First-principles data

Mg3FeO4 (Pm-3m) | DFT-LDA (remark: not the ground state) | cell volume (8 atoms) 72.59 Å³
Ag2AlInO4 (C2/m) | r2SCAN meta-GGA | unit cell volume (16 atoms) 205.6 Å³
hexagonal gallium telluride | DFT-LDA | conventional cell volume 234.6 Å³ | number of atoms in the cell 8 | volume per atom 29.33 Å³
Al4NP2Bi (Pmm2) | N12 (remark: doubtful: it relaxed to a cell whose proportions differ from the given one's by over 8%) | volume of the conventional unit cell 151.8 Å³ | number of atoms in the cell 8 | volume per atom 18.98 Å³
Bi3SeS2 (P-3m1) | r2SCAN+D4 | volume of the unit cell (12 atoms) 344.2 Å³
Rb2MgSnCl6 (Fm-3m) | r2SCAN+rVV10 | unit cell volume 1150 Å³ | number of atoms in the cell 40
Si5C (P3m1) | DFT-LDA | volume of the conventional unit cell 96.87 Å³ | number of atoms in the cell 6 | volume per atom 16.15 Å³
Ni2CrWO8 (Pmmn) | r2SCAN meta-GGA | unit cell volume 287.0 Å³ | number of atoms in the cell 24
HgCd3Ta4O14 (C2/m) | HSE06 hybrid DFT | cell volume V 564.5 Å³ | number of formula units Z 2 | volume per atom 12.83 Å³
HfSn2Te6 (P-3m1) | r2SCAN+D3(BJ) | unit cell volume (9 atoms) 290.1 Å³
La2GaAlO6 (P4/mcc) | MACE-MPA-0 (machine-learned potential) | cell volume V 232.6 Å³ | number of atoms in the cell 20
ordered Sn0.25Si0.75 (Cmcm) | r2SCAN meta-GGA | unit cell volume 374.5 Å³ | number of atoms in the cell 16
SrZnGe3 (I4mm) | r2SCAN meta-GGA | volume of the conventional unit cell 214.3 Å³ | number of atoms in the cell 10
Ti3VMn4 (P4/mmm) | vdW-DF3-opt2 | cell volume (Z = 1) 100.1 Å³ | volume per atom 12.52 Å³
Zn4Si3GeO12 (P-1) | MACE-MPA-0 (machine-learned potential) | cell volume (20 atoms) 177.5 Å³
LaAu2Si2 (I4/mmm) | r2SCAN meta-GGA | conventional cell volume (10 atoms) 196.5 Å³ | volume per atom 19.65 Å³
IrCuZn2 (I4/mmm) | r2SCAN meta-GGA | unit cell volume (8 atoms) 104.7 Å³
AgPtCu6 (P-6m2) | MACE-MPA-0 (machine-learned potential) | unit-cell volume 105.8 Å³ | number of formula units Z 1 | volume per atom 13.23 Å³
LiH (lithium hydride) (P63/mmc) | PBEsol+D3(BJ) | volume of the conventional unit cell (4 atoms) 34.12 Å³
HgS (P63mc) | r2SCAN meta-GGA | unit cell volume 521.0 Å³ | number of formula units Z 10
PdRuGe (P63/mmc) | PET-OMat-S (machine-learned potential) | cell volume V 88.11 Å³ | number of formula units Z 2
FeNi11Al4 (I4/mmm) | r2SCAN meta-GGA | unit-cell volume 354.9 Å³ | number of formula units Z 2 | volume per atom 11.09 Å³
C2H5ClN4 (P21/c) | r2SCAN+rVV10 | unit cell volume (Z = 4) 508.8 Å³
ordered CdSe0.5Te0.5 (P3m1) | r2SCAN meta-GGA | unit-cell volume (4 atoms) 128.0 Å³